Calculated properties

Compound  Space group  Method  Remark  Result
SrAl₂ZrO₆  No. 123  SCAN  -  unit cell volume (Z = 1) 99.63 Å³; volume per atom 9.963 Å³
ZrAsTe  No. 71  vdW-DF-cx  -  unit cell volume 268.3 Å³; number of formula units Z 4; volume per atom 22.36 Å³
Cu3Au-type Ni₃Sn  -  GGA-PBEsol  -  unit cell volume 49.76 Å³; number of formula units Z 1; volume per atom 12.44 Å³
CdZn₂O₃  No. 119  GGA-PBEsol  -  unit cell volume 158.1 Å³; number of formula units Z 2
Cd₂SnSiBi₄  No. 82  MACE-MPA-0 (machine-learned potential)  -  unit cell volume 590.8 Å³; number of atoms in the cell 16; volume per atom 36.92 Å³
Ti₃MoSi₂  No. 42  rVV10  -  unit cell volume 367.0 Å³; number of formula units Z 4
thallium gallium diselenide (TlGaSe₂)  No. 140  r²SCAN  -  unit cell volume (Z = 4) 427.0 Å³
Co2Pt2PdNi  P4mm  SCAN+rVV10  -  unit cell volume 76.76 Å³; number of formula units Z 1; volume per atom 12.79 Å³
B₁₃C₂  No. 166  SCAN+rVV10  -  unit cell volume (hexagonal axes, 45 atoms) 331.4 Å³
Rb2Pt4Pb3  Fmmm  r2SCAN+rVV10  -  unit cell volume (Z = 4) 1278 Å³
SiGe₅N₈  No. 6  r²SCAN  -  unit cell volume 167.8 Å³; number of atoms in the cell 14
ScGaN2  P4/mmm  PET-OMAD-S (machine-learned potential)  -  unit cell volume 41.75 Å³; number of atoms in the cell 4
Ti₃ZrNb₂GeSi₂  No. 38  r²SCAN  -  unit cell volume 298.1 Å³; number of atoms in the cell 18
AgIn₆Sn  No. 123  PET-MAD-S 1.6 (machine-learned potential)  doubtful: it relaxed to a cell whose proportions differ from the given one's by over 8%  unit cell volume 196.8 Å³; number of formula units Z 1
KNaCdTe₂  No. 119  r2SCAN+rVV10  -  unit cell volume (Z = 2) 330.1 Å³; volume per atom 33.01 Å³
WPdAu₃  No. 8  EAM (force field)  -  unit cell volume 169.0 Å³; number of atoms in the cell 10
ZrPtGe  No. 216  r²SCAN  -  unit cell volume 234.8 Å³; number of atoms in the cell 12
Al₂SSe₂  No. 44  r²SCAN  doubtful: two programs disagree under PBEsol  unit cell volume (10 atoms) 243.2 Å³
α-magnesium sulfate  -  GGA-PBE  -  unit cell volume (24 atoms) 275.5 Å³; volume per atom 11.48 Å³
Pd5Pt3As2Te14  P-3m1  r²SCAN  -  unit cell volume 588.2 Å³; number of formula units Z 1
ReAl  No. 129  GGA-PBE  -  unit cell volume (Z = 2) 57.52 Å³
SnBiSbTe4  P2/m  r2SCAN+rVV10  -  unit cell volume 467.3 Å³; number of atoms in the cell 14; volume per atom 33.38 Å³
Ga₅Sb₂P₂As  No. 6  PET-MAD-S 1.6 (machine-learned potential)  -  unit cell volume (20 atoms) 480.2 Å³
Na₃TiF₆  No. 14  r2SCAN+U  -  unit cell volume 252.2 Å³; number of atoms in the cell 20; volume per atom 12.61 Å³
TiGe₃N₅  No. 156  r²SCAN  -  unit cell volume 803.5 Å³; number of formula units Z 8; volume per atom 11.16 Å³
Sc₆CoTe₂  No. 189  r²SCAN  -  unit cell volume 195.5 Å³; number of atoms in the cell 9
Ca₃YHf₂As₆  No. 12  r²SCAN  -  unit cell volume 568.8 Å³; number of atoms in the cell 24
Sr₃Ta₂TiO₉  No. 164  r²SCAN  -  unit cell volume (Z = 1) 191.4 Å³; volume per atom 12.76 Å³
GaSiCN  No. 156  r²SCAN  -  unit cell volume 43.08 Å³; number of atoms in the cell 4
Ca₂SnTiO₆  No. 123  SevenNet-0 (machine-learned potential)  -  unit cell volume (10 atoms) 126.2 Å³
Ta₂WMoSe₈  No. 187  r2SCAN+D3(BJ)  -  unit cell volume 256.0 Å³; number of formula units Z 1
magnesium telluride (MgTe)  No. 225  HSEsol  -  unit cell volume (Z = 4) 204.9 Å³